{"compound": "Ir₂CuO₅", "space_group": "Pc, No. 7", "method": "PET-OMat, harmonic, on a structure that the potential relaxed and DFT didn't", "edge ratio ν_high/ν_low of the lowest-lying vibrational band gap predicted by an ML potential (1 for a gapless spectrum)": 1, "MLIP zero-point energy E_ZPE [meV per atom]": 70.3, "harmonic lattice entropy at 298 K from ML force field phonons [J/(mol K)]": 147.2}